First-principles data

## amorphous Ge13Sb25Se42Si20
r²SCAN+rVV10 results
remark: a learned potential made the glass
density ρ: 4.38 g cm⁻³

## Cu2AsTeSe2 (space group Cmc21)
r2SCAN results
N(EF): 0.55 per eV per atom

## amorphous Ge37Sn13Te29Se21
r²SCAN+rVV10 results
remark: a learned potential made the glass; its conductivities tend to be high
Cahill minimum lattice thermal conductivity at 300 K: 0.32 W/m·K
Cahill minimum lattice thermal conductivity κ_min at high temperature: 0.33 W/m·K
longitudinal wave velocity: 2.67 km/s
shear wave velocity: 1.47 km/s

## Ba4SbTe2I (space group I4/mmm)
HSE06 results
E_form: -1.83 eV per atom

## stibnite Sb2S3, Mg-for-Sb substitution (MgSb), 4c position, (x, y, z) = (0.03, 0.25, 0.17)
r²SCAN+rVV10 with HSE06 band edges results
(1+/1-) transition level above the valence band: 0.49 eV
(1+/1-) transition level below the conduction band: 1.34 eV

## rhombohedral Al4C3 (0001) covered by hexagonal MoS2 (0001), coincidence cell 2
r²SCAN+rVV10 results
work of separation: 0.444 J m⁻²
minimum atom–atom distance between film and substrate: 3.04 angstrom
dipole potential step across the interface: 1.11 eV

## CaAl2Si2 (space group P-3m1)
HSE06 results
computed E_gap: 0.00 eV
observed: band gap = 0 eV (CaAl2Si2 type, a metal, no gap)

## Ti2MoAl (space group P4/mmm)
r2SCAN results
elastic shear modulus: 64 GPa
E-modulus: 166 GPa

## Ag3Se4Cl (space group R3m)
HSE06 results
remark: with a line 85% as strong at 265 cm⁻¹
position of the strongest Raman peak (HSE06): 178 cm⁻¹

## C4H6N4O3S2 (space group P-1), under an applied pressure of 2 GPa
HISS results
conduction-band effective mass: 2.25 m0

## Li4MnHfO6 (space group C2)
r²SCAN+U results
density-of-states mass of conduction electrons: 3.1 m0
Nc at 300 K: 1.4e+20 cm⁻³
energy separation to the next conduction band of the same spin: 0.18 eV
separation between the spin-up and spin-down conduction band minima: 0.85 eV
effective hole mass: 3.9 m0
hole density-of-states effective mass: 4.8 m0

## C4H14O6P2Sn (space group P21/c), CB electrons
r²SCAN with spin–orbit coupling results
300 K Seebeck coefficient when doped to 1e+18 carriers per cubic centimeter: -620 uV/K
300 K Seebeck coefficient when doped to 1e+19 carriers per cubic centimeter: -422 uV/K
300 K Seebeck coefficient when doped to 1e+20 carriers per cubic centimeter: -232 uV/K
300 K Seebeck coefficient when doped to 1e+21 carriers per cubic centimeter: -82 uV/K

## orthorhombic Ba2PdF6 (100) covered by orthorhombic OsP2 (101)
r²SCAN+rVV10 results
work of separation: 0.867 J m⁻²
minimum atom–atom distance between film and substrate: 2.16 angstrom
dipole potential step across the interface: 0.465 eV

## BeOsSi (space group I4mm)
PBEsol results
lowest optical phonon frequency at Γ (imaginary shown as negative): 284.7 cm⁻¹
ε∞ (isotropic average): 15.81
long-wavelength refractive index n∞ averaged over polarisation directions: 3.977

## ordered In0.75Ga0.25Sb (space group P-43m)
HSEsol results
E_form: -0.20 eV per atom

## WAg5 (space group R32)
SevenNet-0 (machine-learned potential) results
lowest optical phonon frequency at Γ (imaginary shown as negative): 67.33 cm⁻¹

## V2O5 (space group Cmcm)
r²SCAN+rVV10 results
number of electrons in occupied 3d states per V atom: 2.9
VBM-referenced center of mass of the occupied V 3d partial DOS: -2.86 eV
number of electrons in occupied 2p states per O atom: 4.7
VBM-referenced center of mass of the occupied O 2p partial DOS: -1.98 eV

## ordered Cs1.5K0.5Se (space group P-4m2)
PBEsol results
elastic constant C13: 9.33 GPa
elastic constant C33: 24.32 GPa
elastic constant C44: 4.15 GPa
νH: 0.335
vL (polycrystal): 2.436 km/s
isotropic aggregate VS: 1.215 km/s

## Sr8PtBi5 (space group I-4)
r²SCAN+rVV10 results
E_form: -1.03 eV per atom

## Ba2SnGeN (space group P21/m)
r²SCAN+rVV10 results
number of electrons in occupied 5p states per Ba atom: 6.0
DOS-weighted average of E − EF over occupied Ba 5p states: -13.71 eV
number of electrons in occupied 5s states per Sn atom: 1.6
DOS-weighted average of E − EF over occupied Sn 5s states: -7.18 eV
number of electrons in occupied 5p states per Sn atom: 3.2
DOS-weighted average of E − EF over occupied Sn 5p states: -2.04 eV

## galena (PbS) (space group Fm-3m)
r²SCAN+rVV10 and r²SCAN results
electron polaron coupling constant α: 0.586
polaron binding energy E_pol (electron): 16 meV
polaron effective mass m*p (electron): 0.19 m0
hole Fröhlich parameter αh: 0.540
stabilisation energy of the hole polaron: 15 meV
effective mass of the hole polaron: 0.16 m0

## SrRhGeSi2 (space group I4mm)
r2SCAN results
plasma energy: 4.06 eV
√⟨v_F²⟩: 5.76 ×10⁵ m/s
bulk resistivity × electron mean free path: 18.5 ×10⁻¹⁶ Ω m²
lowest plasma frequency ωp: 3.91 eV
highest plasma frequency ωp in any direction: 4.34 eV
figure of merit ρλ along the optimal transport axis: 16.6 ×10⁻¹⁶ Ω m²

## Y2Au6In (space group C2/m)
r2SCAN results
reflectivity (450 nm): 49 %
reflectivity (550 nm): 57 %
reflectivity (633 nm): 61 %
reflectivity (650 nm): 61 %

## MgCoCr4O8 (space group I-4m2)
r²SCAN+U results
shortest Mg–O bond length: 1.97 angstrom
shortest Co–O bond length: 1.98 angstrom
shortest Cr–O bond length: 2.00 angstrom

## Tl2In2Se3 (space group C2/m)
r²SCAN+rVV10 results
N(EF): 0.008 per eV per atom

## Ga2SnTe (space group I-42d), hole carriers
HSE06 with spin–orbit coupling results
300 K Seebeck coefficient when doped to 1e+18 carriers per cubic centimeter: 414 uV/K
300 K Seebeck coefficient when doped to 1e+19 carriers per cubic centimeter: 223 uV/K
300 K Seebeck coefficient when doped to 1e+20 carriers per cubic centimeter: 80 uV/K
300 K Seebeck coefficient when doped to 1e+21 carriers per cubic centimeter: 33 uV/K

## CdAlAsSe (space group R3m), Mg-for-Al substitution (MgAl)
r²SCAN+rVV10 with HSE06 band edges results
(0/1-) acceptor level above the valence band: 0.07 eV
(0/1-) acceptor level below the conduction band: 1.93 eV

## HgNpGe2O8 (space group C2/m)
r²SCAN shifted to the HSE06 gap results
refractive index in the long-wavelength limit: 1.93
ε∞: 3.72
real part of the complex refractive index at 589 nm: 2.00
long-wavelength refractive-index anisotropy: 0.087
optical anisotropy Δn (589 nm): 0.086
νd: 16

## LaNi2S4 (space group I41/a), AFM, alternating (110) planes
PBEsol results
computed E_gap: 0.00 eV

## NiAl(110) on ZrO2(001) (tetragonal zirconia structure)
r²SCAN+rVV10 results
remark: this method failed a lab check: a work of adhesion's change between two substrates
work of separation: 0.91 J m⁻²
metal–substrate work of adhesion Wa (not exceeding 2σ_metal): 0.91 J m⁻²
angle of contact: 123 degrees

## HoMn6Ge6 (space group P6/mmm)
r2SCAN results
PDOS(EF) of holmium 5d orbitals per eV per atom of Ho: 0.24
PDOS(EF) of manganese 3d orbitals per eV per atom of Mn: 0.37
PDOS(EF) of germanium 4s orbitals per eV per atom of Ge: 0.007
PDOS(EF) of germanium 4p orbitals per eV per atom of Ge: 0.096

## CsRb3Se2 (space group P-4m2)
r²SCAN+D3(BJ) results
volume per atom: 44.2 Å³ per atom